Computed values

At the ensemble Monte Carlo (on r2SCAN's valleys corrected by HSE06) level, tetragonal Zn2GeSe4 (I-42m) shows a drift velocity of electrons in an electric field of 100 kV/cm of 0.44 10⁷ cm/s.